At the DFT-r2SCAN level, CuFe2CrS5 in P2_1/c shows a cell volume of 679.3 Å³, a number of atoms in the cell of 36 and a volume per atom of 18.87 Å³.

According to DFT-HSE06, SrCaSc2N2O2 in Pm has a cell volume of 132.7 Å³ and a number of atoms in the cell of 8.

At the r2SCAN+rVV10 level, BiUS4 in P2/m shows a cell volume of 161.6 Å³ and a number of formula units Z of 1.

At the MACE-MPA-0 (machine-learned potential) level, Ac2Cu2O5 in C2/m shows a cell volume (18 atoms) of 280.9 Å³ and a volume per atom of 15.61 Å³.

At the DFT-r2SCAN level, caesium hexachloroosmate(IV) in Fm-3m shows a cell volume of 1087 Å³ and a number of formula units Z of 4.

According to SCAN+rVV10, YCuSn in P6_3mc has a cell volume of 125.6 Å³ and a number of formula units Z of 2.

At the rev-vdW-DF2 level, MnPtS4 in P2/m shows a cell volume of 106.7 Å³ and a number of atoms in the cell of 6.

At the DFT-PBEsol level, B6N5P in Cm shows a cell volume (Z = 2) of 162.6 Å³.

At the SevenNet-l3i5 (machine-learned potential) level, Nd2CuZn4Ga3 in P-4m2 shows a cell volume of 188.9 Å³, a number of formula units Z of 1 and a volume per atom of 18.89 Å³.

According to PET-OMat-S (machine-learned potential), Ir6Zn3Al2Ga in Cmmm has a cell volume of 333.9 Å³ and a number of formula units Z of 2.

According to DFT-r2SCAN, Pd3Ag2Ga8 in P2/m has a cell volume of 224.0 Å³ and a number of formula units Z of 1.

According to DFT-PBE, ScHgInC2 in P-4m2 has a cell volume of 88.62 Å³ and a number of formula units Z of 1.

According to r2SCAN+SOC, FrAg3S2 in P-3m1 has a cell volume of 194.0 Å³ and a number of atoms in the cell of 6.

According to DFT-r2SCAN, hexagonal elpasolite Cs2NaAlF6 has a cell volume (hexagonal axes) of 979.8 Å³ and a number of atoms in the cell of 60.

According to DFT-PBEsol, Pt3CuAl2 in P4/mmm has a cell volume (6 atoms) of 83.30 Å³.

At the DFT (LDA) level, ordered CaS0.75Se0.25 in P4/mmm shows a cell volume of 180.5 Å³, a number of atoms in the cell of 8 and a volume per atom of 22.56 Å³.

According to DFT-PBEsol, Sc2AuAg in P4/mmm has a cell volume (4 atoms) of 76.42 Å³ and a volume per atom of 19.11 Å³.

At the DFT-PBEsol level, Hf8CoPd3 in P4/mmm shows a cell volume of 219.5 Å³ and a number of formula units Z of 1.

According to r2SCAN+rVV10, LiAgI2 in I4_1/amd has a cell volume of 439.4 Å³, a number of formula units Z of 4 and a volume per atom of 27.46 Å³.

At the DFT-r2SCAN level, Au3SiBi in Imma shows a cell volume of 420.6 Å³ and a number of formula units Z of 4.

At the DFT (LDA) level, Sn3PbSi2 in Imm2 shows a cell volume (Z = 2) of 344.1 Å³.

At the r2SCAN+U level, SrNiF4 in Cmc2_1 shows a cell volume (24 atoms) of 321.8 Å³ and a volume per atom of 13.41 Å³.

At the DFT-r2SCAN level, Ir3Sn2Ge2 in C2/m shows a cell volume (14 atoms) of 259.3 Å³ and a volume per atom of 18.52 Å³.

At the DFT-HSE06 level, rock salt rubidium bromide shows a cell volume of 339.0 Å³, a number of atoms in the cell of 8 and a volume per atom of 42.38 Å³.

According to DFT-r2SCAN, CaMoFe in P2_1/m has a cell volume of 244.6 Å³ and a number of atoms in the cell of 12.

At the DFT (LDA) level, HfPtPd2 in P4/mmm shows a cell volume (4 atoms) of 60.78 Å³.

At the SevenNet-0 (machine-learned potential) level, Sr2RuTlO6 in Fm-3m (remark: not the ground state) shows a cell volume of 581.0 Å³, a number of atoms in the cell of 40 and a volume per atom of 14.52 Å³.

According to DFT-r2SCAN, K2Ag3In in Pmma has a cell volume (Z = 2) of 339.7 Å³.

According to PET-OMat-S (machine-learned potential), ZnS in P42/mnm has a cell volume (8 atoms) of 170.0 Å³.

According to r2SCAN+rVV10, Rb3Mg2Br2Cl5 in I4/mmm has a cell volume (24 atoms) of 663.6 Å³ and a volume per atom of 27.65 Å³.

At the rev-vdW-DF2 level, ZrSnPtS6 in P3m1 shows a cell volume (9 atoms) of 191.1 Å³ and a volume per atom of 21.23 Å³.

According to r2SCAN+rVV10, Mg4HgS5 in R3m has a cell volume (hexagonal axes) of 691.2 Å³, a number of formula units Z of 3 and a volume per atom of 23.04 Å³.